Calculated properties

Q: What does r²SCAN+rVV10 give for GaSiAsSe (P3m1)?
A: The energy of exfoliation is 15.3 meV Å⁻², the energy cost per atom of exfoliating a layer is 46 meV atom⁻¹, the exfoliation energy relative to a lower-energy bulk stacking is 16.2 meV Å⁻² and the vacuum level difference between the two sides of the monolayer is 0.23 eV.

Task: estimate the r²SCAN+rVV10 result for LiTi2Cl6 (P-31m).
Answer: energy of exfoliation 12.7 meV Å⁻² and exfoliation energy per unit area without the van der Waals term 2.07 meV Å⁻²

Q: What does r²SCAN+rVV10 give for Sn₂MnSe₄ (R3̄m)?
A: The energy of exfoliation is 21.6 meV Å⁻² and the exfoliation energy per unit area without the van der Waals term is 6.02 meV Å⁻².

Q: What does r²SCAN+rVV10 give for Ru₈Bi₂BaO₂₄ (R3̄)?
A: The energy of exfoliation is 23.2 meV Å⁻².

Q: What does r²SCAN+rVV10 give for IrPd₃Te₈ (C2/m)?
A: The energy of exfoliation is 40.2 meV Å⁻², the energy cost per atom of exfoliating a layer is 189 meV atom⁻¹, the N(EF) of the monolayer is 0.26 per eV per atom, the monolayer work function is 4.98 eV and the geometric thickness of one layer (without vdW radii) is 2.89 Å.

Q: What does r²SCAN+rVV10 give for Cu₆BC₅N₂ (P3m1)?
A: The energy of exfoliation is 44.8 meV Å⁻² and the exfoliation energy per unit area without the van der Waals term is 14.3 meV Å⁻².